ScP$_{2}$O$_{7}$ (space group No. 4); r2SCAN; energy above hull: 125 meV/atom; cohesive energy: 5.64 eV/atom; density: 2.44 g/cm³
SrNb$_{2}$V$_{2}$O$_{11}$ (space group No. 166); r2SCAN; energy above hull: 5 meV/atom; cohesive energy: 6.32 eV/atom; density: 3.82 g/cm³
BaGa$_{2}$Cl$_{8}$ (space group No. 13); r²SCAN+rVV10; energy above hull: 0.0 meV/atom; cohesive energy: 3.57 eV/atom; density: 2.86 g/cm³
LiCu2F4 (space group P21/m); r2SCAN; energy above hull: 99 meV/atom; cohesive energy: 3.83 eV/atom; density: 4.48 g/cm³
Tl2MoBr4Cl2 (space group C2/m); r²SCAN+U+rVV10; energy above hull: 18 meV/atom; density: 5.73 g/cm³; formation energy with spin-orbit coupling: -0.919 eV/atom
ScRhZn4 (space group F-43m); r2SCAN; energy above hull: 0.0 meV/atom; cohesive energy: 3.10 eV/atom; density: 7.90 g/cm³
RbBaDyBr6 (space group P-31c); r²SCAN+rVV10 (remark: 4f levels left out); energy above hull: 65 meV/atom; density: 3.98 g/cm³
silver disilicate (space group No. 12); r2SCAN; energy above hull: 23 meV/atom; cohesive energy: 4.38 eV/atom; density: 6.35 g/cm³ [experimental value: Ag6Si2O7 (monoclinic, P2/c): density = 6.58 g/cm³ (single crystal)]
SrScPO (space group No. 26); r2SCAN; energy above hull: 105 meV/atom; cohesive energy: 5.34 eV/atom; density: 3.14 g/cm³
K$_{2}$MgSnO$_{4}$ (space group No. 82); r2SCAN; energy above hull: 48 meV/atom; cohesive energy: 4.29 eV/atom; density: 3.52 g/cm³; formation energy with spin-orbit coupling: -2.029 eV/atom
AmPO$_{4}$ (space group No. 14); r2SCAN; energy above hull: 0.0 meV/atom; cohesive energy: 5.84 eV/atom; density: 7.66 g/cm³; formation energy with spin-orbit coupling: -3.015 eV/atom
Cs$_{3}$K$_{3}$PbI$_{8}$ (space group No. 166); r²SCAN+rVV10; energy above hull: 38 meV/atom; cohesive energy: 2.84 eV/atom; density: 3.75 g/cm³; formation energy with spin-orbit coupling: -1.490 eV/atom
Ba$_{7}$BrClF$_{12}$ (space group No. 174); r2SCAN; energy above hull: 3 meV/atom; cohesive energy: 5.30 eV/atom; density: 5.23 g/cm³
sodium cerium chloride Na₃CeCl₇ (space group Cm); r²SCAN+rVV10; energy above hull: 40 meV/atom; cohesive energy: 3.71 eV/atom; density: 2.71 g/cm³
AcPaS4 (space group P4/mmm); r²SCAN+rVV10; energy above hull: 24 meV/atom; cohesive energy: 5.93 eV/atom; density: 6.51 g/cm³; formation energy with spin-orbit coupling: -2.102 eV/atom
RbYGeS3 (space group P21/m); r²SCAN+rVV10; energy above hull: 48 meV/atom; cohesive energy: 4.62 eV/atom; density: 3.44 g/cm³
RbYS$_{2}$ (space group No. 166); r²SCAN+rVV10; energy above hull: 0.0 meV/atom; cohesive energy: 5.01 eV/atom; density: 3.67 g/cm³
trigonal GST427; r²SCAN+rVV10; energy above hull: 27 meV/atom; cohesive energy: 3.09 eV/atom; density: 6.34 g/cm³; formation energy with spin-orbit coupling: -0.058 eV/atom [experimental value: density = 6.408 g/cm³ (trigonal, calculated from lattice parameters), formation enthalpy = -134.9 kJ/mol (layered tetradymite-like, 298 K, silver-saturated, extrapolated from 455-505 K, EMF of galvanic cells)]
Sb$_{3}$O$_{2}$F$_{5}$ (space group No. 13); r²SCAN+rVV10; energy above hull: 0.0 meV/atom; cohesive energy: 4.03 eV/atom; density: 5.01 g/cm³; formation energy with spin-orbit coupling: -2.166 eV/atom
NaHF2 (space group R-3m); r2SCAN; energy above hull: 0.0 meV/atom; cohesive energy: 3.68 eV/atom; density: 2.21 g/cm³ [experimental value: density = 2.14 g/cm³]
GaOF (space group No. 92); r2SCAN; energy above hull: 14 meV/atom; cohesive energy: 4.62 eV/atom; density: 5.20 g/cm³
SrI3 (space group P-1); r²SCAN+rVV10; energy above hull: 51 meV/atom; cohesive energy: 2.98 eV/atom; density: 4.56 g/cm³; formation energy with spin-orbit coupling: -1.394 eV/atom
9R-barium manganese trioxide; r²SCAN+U; energy above hull: 0.0 meV/atom; density: 6.15 g/cm³ [experimental value: BaMnO3 (β, hexagonal, P63/mmc): density = 6.07 g/cm³ (pycnometry)]
Tl$_{3}$Cu$_{2}$PdF$_{9}$ (space group No. 5); r²SCAN+U; energy above hull: 13 meV/atom; density: 7.67 g/cm³; formation energy with spin-orbit coupling: -1.803 eV/atom